At the r2SCAN+rVV10 level, hexagonal La10Si8O3(10-10) deposited on cubic TaC(100) shows a work of separation of 1.81 J/m², a shortest distance across of 1.96 Å and a contact potential of -0.54 eV.
At the r2SCAN+rVV10 level, rhombohedral Bi4Te3(10-11) deposited on zinc-blende BN(110) shows a work of separation of 0.36 J/m², a shortest distance across of 2.40 Å and an interface dipole of -0.48 eV.
At the r2SCAN+rVV10 level, cubic PbF2(110) deposited on orthorhombic Sc2S3(001) shows a work of separation of 1.26 J/m², a shortest distance across of 2.00 Å and an interface dipole of -0.832 eV.
According to r2SCAN+rVV10, face-centered cubic Al(110) deposited on lorándite TlAsS2(001) (remark: this method failed a lab check: work of separation) has a work of separation of 0.779 J/m².
At the r2SCAN+rVV10 level, orthorhombic Pt3Ge2(101) deposited on body-centered cubic W(111), fit 2 shows a work of separation of 4.25 J/m², a shortest distance across of 2.57 Å and a contact potential of 0.851 eV.
According to r2SCAN+rVV10, P21/m Nb2Se3(10-1) on P-6m2 MoC(10-10) has a work of separation of 0.846 J/m², a shortest distance across of 2.02 Å and a contact potential of -0.549 eV.
According to r2SCAN+rVV10, cubic VN(100) deposited on zinc-blende BN(100) (remark: this method failed a lab check: work of separation) has a work of separation of 1.50 J/m².
At the r2SCAN+rVV10 level, P63/mmc TaS2(0001) on Fm-3m ZrB12(111), fit 2 shows a work of separation of 1.46 J/m², a shortest distance across of 1.90 Å and a contact potential of 0.860 eV.
At the r2SCAN+rVV10 level, orthorhombic WTe2(001) deposited on Mn5Si3-type Ti5Si3(10-11) shows a work of separation of 1.32 J/m², a shortest distance across of 2.71 Å and a contact potential of 0.856 eV.
According to r2SCAN+rVV10, K(110) on top of SrF2(111) (remark: this method failed a lab check: a work of adhesion's change between two substrates) has a work of separation of 0.20 J/m², a work of adhesion (at most twice the metal's surface energy) of 0.20 J/m² and a contact angle of 59 degrees.
At the r2SCAN+rVV10 level, monoclinic Al2Ge2O7(11-1) deposited on tetragonal Zr3GeO8(103) shows a work of separation of 1.77 J/m², a shortest distance across of 1.78 Å and an interface dipole of 0.288 eV.
According to r2SCAN+rVV10, bct In(001) deposited on trigonal CaSb2O6(10-12) (remark: this method failed a lab check: work of separation) has a work of separation of 1.23 J/m².